Computed values

With r2SCAN, we obtain for a random alloy of Cu2ZnSiSe1.5S2.5 (space group Pmn21) a V/N of 19 A^3/atom.